Mg2Ag4Sn [Immm] by r²SCAN => electrons per atom (filled shells, Ag 4d) 9.9, band centre from the Fermi level (filled shells, Ag 4d) -5.04 eV, electrons per atom (filled shells, Sn 5s) 1.7, band centre from the Fermi level (filled shells, Sn 5s) -7.23 eV, electrons per atom (filled shells, Sn 5p) 3.5, band centre from the Fermi level (filled shells, Sn 5p) -2.68 eV
Na<sub>3</sub>MoBr<sub>8</sub> [C222, #21] by r2SCAN+U+rVV10 => volume 29.8 Å³/atom
amorphous Sb39Te61 by r2SCAN+rVV10 (remark: a learned potential made the glass; this method failed its lab check; its conductivities tend to be low) => Allen-Feldman thermal conductivity at 300 K 0.161 W/(m K), thermal diffusivity at 300 K 0.141 mm²/s
BaYCuS3 [Cmcm] by r²SCAN => nearest neighbours (Cu–S) 2.33 Å, nearest neighbours (Y–S) 2.71 Å, nearest neighbours (Ba–S) 3.14 Å
orthorhombic dinickel silicide by B3LYP => energy of formation -0.44 eV/atom; vs experimental value: formation enthalpy = -33.6 kcal/mol (δ, orthorhombic)
monoclinic cupric oxide [C2/c, #15] by vdW-DF-cx => net moment 0.00 μB/atom
Ag2PdCl6 [Pnnm] by r²SCAN => field gradient Vzz (Ag) 2.07 ×10²¹ V/m², field gradient's asymmetry (Ag) 0.55
Y<sub>2</sub>Si<sub>2</sub>O<sub>7</sub>(110) with a NaBr(100) overlayer by r2SCAN+rVV10 with HSE06 band edges => valence offset (film less substrate) 0.646 eV, conduction offset (film less substrate) -0.634 eV
V8GaC4 [C2/m] by r²SCAN (remark: metallic, and in good metals electrons carry most of the heat) => electronic thermal conductivity by Wiedemann Franz at 300 K 7.2 W/(m K), bulk over shear modulus 2.44, longitudinal sound speed 7.44 km/s, transverse sound speed 3.83 km/s, mean sound speed 4.29 km/s, Debye temperature 572 K, minimum lattice thermal conductivity 1.7 W/(m K)
BaY<sub>2</sub>Se<sub>4</sub> [Pnma, #62] by DD-RSH-CAM with spin-orbit coupling => computed excess of the least direct gap over the band gap by DD-RSH-CAM 0.00 eV
Pd<sub>2</sub>GaAl [P2<sub>1</sub>, #4] by r²SCAN => resistivity times mean free path along worst axis 18.7 ×10⁻¹⁶ Ω m²
KIrS2 [P63/mmc] by HSE => mean electron mass 0.40 m_e
rhombohedral lanthanum cobalt manganite by r2SCAN+U => rms displacement along one axis at 0 K (La) 0.034 Å, rms displacement along one axis at 0 K (Co) 0.037 Å, rms displacement along one axis at 0 K (Mn) 0.034 Å, rms displacement along one axis at 0 K (O) 0.060 Å
Al(111)/Y<sub>2</sub>Si<sub>2</sub>O<sub>7</sub>(010) stack, coincidence cell 3 by r2SCAN+rVV10 with HSE06 band edges (remark: this method failed a lab check: a barrier's change between two metals on one substrate) => electron barrier 2.31 eV, hole barrier 4.31 eV
high-temperature clinoenstatite (MgSiO3) [C2/c], (010) surface, ending in half a plane of O over Mg by r²SCAN => surface energy 1.27 J/m2
K4Ti2(O2)2F8·H2O [C2/c] by r²SCAN => field gradient Vzz (Ti) 1.38 ×10²¹ V/m², field gradient's asymmetry (Ti) 0.98, quadrupole coupling size (Ti) 8.23 MHz, highest NQR line (Ti) 1.58 MHz, field gradient Vzz (H) 3.83 ×10²¹ V/m², field gradient's asymmetry (H) 0.10
ZnPt(CN)<sub>4</sub> (zinc tetracyanoplatinate) [P4<sub>2</sub>/mcm, #132] by r2SCAN shifted to the HSE06 gap with spin–orbit coupling => refractive index at long wavelengths 1.70, electronic permittivity 2.89, refractive index at 589 nm 1.73, birefringence at long wavelengths 0.138, birefringence at 589 nm 0.147, Abbe number 30
LiHf<sub>3</sub>NiPd<sub>2</sub>AlSn<sub>2</sub> [Imm2, #44], start: r²SCAN by GW (G0W0 from r2SCAN) => computed band gap 0.81 eV
Ca<sub>3</sub>GeS<sub>5</sub> [Pnma, #62] by r²SCAN => volume 23.1 Å³/atom
Fr<sub>4</sub>AuBr<sub>3</sub> [Cmmm, #65], Br<sub>Au</sub> (q = 0), 32-atom cell, chemical potentials of the pure elements by GGA-PBEsol => defect formation energy -3.52 eV
Ba<sub>2</sub>HfF<sub>8</sub> [Cm, #8] by r²SCAN => field gradient Vzz (Ba) -11.0 ×10²¹ V/m², field gradient's asymmetry (Ba) 0.37, quadrupole coupling size (Ba) 63.0 MHz, highest NQR line (Ba) 32.2 MHz, field gradient Vzz (Hf) 29.6 ×10²¹ V/m², field gradient's asymmetry (Hf) 0.30
BaCa(CO3)2 [P321] by r²SCAN => rms displacement at 298 K (O, c) 0.130 Å, rms displacement at 298 K (O, perpendicular to c) 0.104 Å
kesterite-type CZTS, Li<sub>Zn</sub>, in the growth regime where the defect forms most readily by r2SCAN with HSE06 band edges => formation energy with Fermi level in mid gap 0.27 eV
Y11ScCo35GaB24 [Cm] by r²SCAN => density 7.31 g/cm³, cohesive energy 5.48 eV/atom, states at Fermi level 0.23 per eV per atom
LaMnAgGe<sub>2</sub> [I-4m2, #119] by r²SCAN => interband ε2 (3 eV) 14, interband ε2 (5 eV) 8.3
Ti<sub>4</sub>C<sub>3</sub>O [R-3m, #166] by r²SCAN => plasma energy 3.8 eV, root mean square Fermi speed 0.39 ×10⁶ m/s, states of both spins at Fermi level 0.36 per eV per atom, electron phonon coupling lambda 0.61, transport electron phonon coupling 0.64, phonon energy below which half of the transport coupling lies 34 meV
Ca<sub>3</sub>Au<sub>8</sub>Bi [P3m1, #156] by r²SCAN => mean Bader charge (Ca) 1.45 e, mean Bader charge (Au) -0.55 e, mean Bader charge (Bi) 0.02 e
AgPdRhO<sub>4</sub> [Imma, #74] by r²SCAN => r2SCAN gap without the coupling 0.27 eV
Rb<sub>2</sub>TiCl<sub>5</sub>F [I4mm, #107] by r2SCAN+rVV10 => mean Bader basin volume (Rb) 27.0 Å³, mean Bader basin volume (Ti) 7.8 Å³, mean Bader basin volume (Cl) 30.1 Å³, mean Bader basin volume (F) 18.5 Å³
Ce<sub>2</sub>SCl<sub>4</sub> [C2/c, #15] by r2SCAN+U => other spins edge below the valence band top 1.00 eV, other spins edge above the conduction band bottom 0.73 eV
NaAgF<sub>6</sub> [R-3, #148], +2% axial strain in the [1-100] direction by M05-2X => computed smallest direct gap 7.276 eV
Ga<sub>3</sub>Al<sub>3</sub>P<sub>2</sub>Sb<sub>4</sub> [P3m1, #156], +1.5% axial strain in the [11-20] direction by GGA-PBEsol => lowest optical phonon at the zone centre (negative if imaginary) 30.04 cm⁻¹